Simulation summary

compound, experimental value, functional, remark, result
InGaP2(100) [zincblende (110)]/Pb3O4(100) heterojunction, -, r2SCAN+rVV10 with HSE06 band edges, -, valence offset (film less substrate) 0.64 eV; conduction offset (film less substrate) 0.68 eV
Rb2HgO2(001)/CaSe(100) heterojunction, -, r2SCAN+rVV10 with HSE06 band edges, -, valence offset (film less substrate) -2.58 eV; conduction offset (film less substrate) -2.03 eV
"BiOF(001)/MgS(100) heterojunction, coincidence cell 2", -, r2SCAN+rVV10 with HSE06 band edges, -, valence offset (film less substrate) -2.50 eV; conduction offset (film less substrate) -2.13 eV
"F-43m GaAs(111)B on F-43m AlAs(111)A, fit 3", "the interface of AlAs with GaAs: valence band offset 0.4 eV (in size, (110) face, GaAs grown on AlAs at 580 C, XPS)", r2SCAN+rVV10 with dielectric-dependent hybrid r2SCAN band edges, not checked against measurements, valence offset (film less substrate) 0.71 eV
PbZrO3(001)/Sb2S3(100) heterojunction, -, r2SCAN+rVV10 with HSE06 band edges, -, valence offset (film less substrate) -0.56 eV; conduction offset (film less substrate) 1.19 eV
"Na2S5(110)/Si(110) heterojunction, coincidence cell 3", -, r2SCAN+rVV10 with HSE06 band edges, -, valence offset (film less substrate) -1.05 eV; conduction offset (film less substrate) 0.610 eV
F-43m CdTe(110) on Pnma LaScO3(100), -, r2SCAN+rVV10 with HSE06 band edges, -, valence offset (film less substrate) 2.46 eV; conduction offset (film less substrate) -2.08 eV
"BeTe(110)/KNdS2(0001) heterojunction, coincidence cell 2", -, r2SCAN+rVV10 with HSE06 band edges, 4f levels left out, valence offset (film less substrate) -1.71 eV; conduction offset (film less substrate) -2.40 eV